Simulation summary

With r²SCAN+U, we obtain for Mn3Nb6O11 (space group P-3m1) (remark: the magnetic order is undecided) a magnetic moment per formula unit of 0.00 μB.
With r2SCAN meta-GGA, we obtain for tetragonal Mn<sub>7</sub>C (space group No. 139) (remark: the magnetic order is undecided) a magnetic moment per formula unit of 3.42 μB.
With HSE06 hybrid DFT, we obtain for cubic HgZn<sub>7</sub>Te<sub>8</sub> (space group No. 216) a magnetic moment per formula unit of 0.00 μB.
Calculations on tetragonal Ta<sub>2</sub>W<sub>3</sub>Os<sub>4</sub> (space group No. 139) with r2SCAN meta-GGA yield a magnetic moment per formula unit of 0.00 μB.
Calculations on tetragonal Ba<sub>2</sub>ScMn<sub>3</sub>O<sub>8</sub> (space group No. 123) with r2SCAN meta-GGA (remark: another spin order may be lower) yield a magnetic moment per formula unit of 12.00 μB.
With rVV10, we obtain for FeWS2Se2 (space group C2/m) (remark: another spin order may be lower) a magnetic moment per formula unit of 2.05 μB.
Calculations on monoclinic Ca<sub>2</sub>PbIrO<sub>6</sub> (space group No. 7) with r2SCAN meta-GGA yield a magnetic moment per formula unit of 0.00 μB.
Calculations on AuIn (space group Pm-3m) with r2SCAN meta-GGA yield a magnetic moment per formula unit of 0.00 μB.
With r2SCAN meta-GGA, we obtain for cubic LaRh<sub>4</sub>Sb<sub>12</sub> (space group No. 204) a magnetic moment per formula unit of 0.00 μB.
With r²SCAN+rVV10, we obtain for monoclinic NaNbV<sub>2</sub>O<sub>8</sub> (space group No. 4) a magnetic moment per formula unit of 0.00 μB.
Calculations on orthorhombic NaRhUS<sub>3</sub> (space group No. 63) with r2SCAN meta-GGA yield a magnetic moment per formula unit of 0.00 μB.
With r²SCAN+rVV10, we obtain for monoclinic Hf<sub>3</sub>Zn<sub>2</sub>Ga<sub>10</sub>Al (space group No. 5) a magnetic moment per formula unit of 0.00 μB.
With GGA-PBEsol, we obtain for orthorhombic Li<sub>3</sub>Mg<sub>2</sub>Cr<sub>3</sub>O<sub>8</sub> (space group No. 22) a magnetic moment per formula unit of 0.00 μB.
Calculations on orthorhombic CsAsS<sub>3</sub> (space group No. 71) with r²SCAN+rVV10 yield a magnetic moment per formula unit of 0.00 μB.
With r²SCAN+rVV10, we obtain for Mg2InTe2I3 (space group P3m1) a magnetic moment per formula unit of 0.00 μB.
With r2SCAN meta-GGA, we obtain for orthorhombic CuHgInTe<sub>3</sub> (space group No. 20) a magnetic moment per formula unit of 0.00 μB.
With HSE06 hybrid DFT, we obtain for rhombohedral CrAlF<sub>6</sub> (space group No. 148) a magnetic moment per formula unit of 3.00 μB.
Calculations on triclinic SrPbGeO<sub>5</sub> (space group No. 2) with r2SCAN meta-GGA yield a magnetic moment per formula unit of 0.00 μB.
Calculations on VCu3 (space group Pm-3m) with r2SCAN meta-GGA (remark: another spin order may be lower) yield a magnetic moment per formula unit of 3.32 μB.
Calculations on orthorhombic Hf<sub>4</sub>Zr<sub>4</sub>TlSi<sub>8</sub>Sb<sub>4</sub>Te<sub>4</sub> (space group No. 65) with r²SCAN+rVV10 yield a magnetic moment per formula unit of 0.00 μB.
With r²SCAN+rVV10, we obtain for BiScSe2 (space group R-3m) a magnetic moment per formula unit of 0.00 μB.
Calculations on trigonal Cs<sub>2</sub>NaMnH<sub>6</sub> (space group No. 164) with GGA-PBEsol (remark: another spin order may be lower) yield a magnetic moment per formula unit of 2.0 μB.
Calculations on monoclinic Li<sub>5</sub>Ni<sub>2</sub>F<sub>12</sub> (space group No. 5) with r²SCAN+U (remark: the magnetic order is undecided) yield a magnetic moment per formula unit of 1.00 μB.
With r2SCAN meta-GGA, we obtain for rhombohedral KNbO<sub>2</sub> (space group No. 166) a magnetic moment per formula unit of 0.00 μB.